Simulation summary

RbCON$_4$H in P$\bar{1}$ was studied in r²SCAN, where its hydrostatic pressure coefficient of the energy gap equals -79.4 meV/GPa, its theoretical bandgap volume deformation potential α$_V$ equals 1.00 eV, its theoretical slope of the minimum direct gap vs. ln(V/V$_0$) equals 0.94 eV and its bulk modulus (K) equals 12.5 GPa. Within r2SCAN+U, MnTiO$_4$ in P2$_1$/c is found to have a hydrostatic pressure coefficient of the energy gap of 16.7 meV/GPa, a theoretical bandgap volume deformation potential α$_V$ of -3.90 eV, a theoretical slope of the minimum direct gap vs. ln(V/V$_0$) of -3.90 eV, a volume scaling exponent of the magnetic moment of 0.57 and a bulk modulus (K) of 233 GPa. Within r²SCAN, LaTaN$_3$ in Cm is found to have a hydrostatic pressure coefficient of the energy gap of -76.3 meV/GPa, a theoretical bandgap volume deformation potential α$_V$ of 8.22 eV, a theoretical slope of the minimum direct gap vs. ln(V/V$_0$) of 6.95 eV and a bulk modulus (K) of 108 GPa. Within r2SCAN+rVV10, C$_{12}$H$_{12}$O$_6$P$_2$Pb in C2/c is found to have a hydrostatic pressure coefficient of the energy gap of -128 meV/GPa, a theoretical bandgap volume deformation potential α$_V$ of 2.38 eV, a theoretical slope of the minimum direct gap vs. ln(V/V$_0$) of 1.91 eV and a bulk modulus (K) of 18.5 GPa.